crystal; symmetry; system; method; remark; result
tetragonal ZnBeTe2; I-42d; -; DFT-HSE06; -; "high-frequency dielectric constant 7.11; refraction index 2.67; birefringence Δn 0.022; below-gap reflectance 0.207; α_e 16.1 Å³ per formula unit"
orthorhombic NaBiZr2O6; Imm2; -; DFT-PBEsol; -; "lowest optical phonon frequency at Γ (imaginary shown as negative) -33.80 cm^-1; one-third of the trace of the high-frequency dielectric tensor 5.556; directionally averaged long-wavelength refractive index 2.357"
monoclinic MgCd5Cl12; C2/m; -; r2SCAN+rVV10 shifted to the HSE06 gap; -; "refractive index in the long-wavelength limit 1.82; high-frequency dielectric constant 3.33; optical constant n at 589 nm 1.86; birefringence in the long-wavelength limit 0.040; 589 nm birefringence 0.042; Abbe number V_d 39"
rhombohedral Sc3Pt4In; R-3m; -; DFT-r2SCAN; -; "shear modulus G 34.1 GPa; E 95.0 GPa; Poisson ratio (ν) 0.39; ρ_calc 12.1 g cm⁻³; bulk modulus B 146 GPa; A^U 1.5"
Ba4TeSe3; I4/mmm; -; r2SCAN with spin–orbit coupling; -; "energy separation of the spin-split valence bands 0.00 meV; VB spin-splitting coefficient α 0.00 eV Å; magnitude of the conduction-band spin splitting 0.00 meV; SOC-induced spin-splitting parameter α (conduction band) 0.00 eV Å"
Cs2Bi2PaTe6; C2/m; -; r2SCAN+rVV10; -; "average QTAIM atomic volume of Cs 41.0 Å3; average QTAIM atomic volume of Bi 26.5 Å3; average QTAIM atomic volume of Pa 23.7 Å3; average QTAIM atomic volume of Te 48.3 Å3"
orthorhombic SrAu6Zn6; Immm; -; DFT-r2SCAN; -; "principal component of the electric field gradient at the strontium site -1.05 ×10²¹ V/m²; strontium electric field gradient (EFG) asymmetry parameter 0.77; unsigned quadrupole coupling constant (QCC) of Sr 7.77 MHz; max. NQR freq. (Sr) 1.23 MHz"
monoclinic SiO2; C2; biaxially strained by -0.8% in the (010) plane; Tersoff (force field); -; "strain-induced change in total energy 0.779 meV atom⁻¹; average in-plane stress (tensile positive) -0.966 GPa"
hexagonal Ca5Ni15B4(10-10) surface; P6_3/mmc; Ca5Ni5B2 termination above 8 Ni; DFT-r2SCAN; -; specific surface energy 1.67 J/m²
tetragonal LaNdS2F2; P4mm; -; DFT-r2SCAN; 4f levels left out; "E_above_hull 6 meV atom⁻¹; ρ_calc 5.75 g cm⁻³"
orthorhombic Ba2Ga; Pnma; -; DFT-r2SCAN; -; "principal component of the electric field gradient at the gallium site 4.87 ×10²¹ V/m²; gallium electric field gradient (EFG) asymmetry parameter 0.39; unsigned quadrupole coupling constant (QCC) of Ga 20.2 MHz; max. NQR freq. (Ga) 10.3 MHz"
C6H4BrNO2; P21/c; -; r2SCAN+rVV10 shifted to the HSE06 gap; -; "refractive index in the long-wavelength limit 1.82; high-frequency dielectric constant 3.32; optical constant n at 589 nm 1.87; birefringence in the long-wavelength limit 0.436; 589 nm birefringence 0.481; Abbe number V_d 23"
cubic Fr2NaTlCl6; Fm-3m; neutral Tl antisite on the Fr site, 40-atom cell, μ_i = μ_i(pure element); r2SCAN+D3(BJ); -; formation energy E_f 2.52 eV
K6CaCl8; Fm-3m; temperature: 300; Boltzmann equation in PET-MAD, on a structure that the potential relaxed and DFT didn't; -; "mean LTC at room temperature (phonon Boltzmann equation, machine-learned force field) 1.40 W/(m K); largest principal value of the lattice thermal conductivity tensor at room temperature (machine learning interatomic potential, phonon BTE) 1.40 W/(m K); MLIP-BTE phonon thermal conductivity at room temperature, minimised over all directions 1.40 W/(m K); anisotropy factor κ_lat(max)/κ_lat(min) at room temperature from the BTE with MLIP force constants 1.00; average isotopically pure lattice thermal conductivity at room temperature (BTE, machine-learning potential) 1.41 W/(m K); average phonon linewidth as a percentage of frequency at room temperature from a BTE calculation with a machine learning potential (MLP) 3.73 %"
tetragonal Sr2Ag2MnO2Se2; I4/mmm; -; DFT-PBEsol; -; formation enthalpy -1.46 eV/atom
rhombohedral Sc4Rh2Ag; R-3m; -; DFT-r2SCAN; -; "average QTAIM atomic volume of Sc 12.1 Å3; average QTAIM atomic volume of Rh 32.3 Å3; average QTAIM atomic volume of Ag 22.8 Å3"
orthorhombic V3C; Pnma; -; DFT-r2SCAN; -; "V-3d N(E_F) per eV per V atom 0.98; C-2p N(E_F) per eV per C atom 0.077"
ZrS2; R-3m; sheet, 3 layers; HSE06+D3; -; "average nearest-neighbour interatomic distance 2.557 angstrom; separation of the outermost nuclei along the surface normal 15.10 angstrom; average interlayer distance d 6.111 angstrom"
tetragonal LaCePt8; P4/mmm; (1+1) SL; SevenNet-l3i5 (machine-learned potential); -; mean atomic volume 19.4 Å^3/atom
hexagonal YbNb3O6; P6_322; -; DFT-r2SCAN; -; "closest Nb–O contact distance 2.10 angstrom; closest Yb–O contact distance 2.30 angstrom"
CsCl-type TmAu(110) surface; Pm-3m; 7.5 Å thick layer; DFT-r2SCAN; doubtful; E_vac − E_F 3.12 eV
Ta2MoZn; P4/mmm; In substituting for Zn, 1 in 8; SG4; doubtful: it includes the strain energy of another functional's geometry; ΔE_sub 0.54 eV
PrFe2Si2; I4/mmm; -; DFT-r2SCAN; -; "ratio of absorption cross-section to particle volume for a small sphere suspended in water at wavelengths of 400 to 700 nm 16 μm²/μm³; ratio of absorption cross-section to particle volume for a small sphere suspended in water at wavelengths of 700 to 1350 nm 7.2 μm²/μm³"
MgAl2Te4; I-4; holes; r2SCAN with spin–orbit coupling; -; "thermopower S with 1e+18 carriers/cm³ at room temperature 551 uV/K; thermopower S with 1e+19 carriers/cm³ at room temperature 354 uV/K; thermopower S with 1e+20 carriers/cm³ at room temperature 170 uV/K; thermopower S with 1e+21 carriers/cm³ at room temperature 55 uV/K"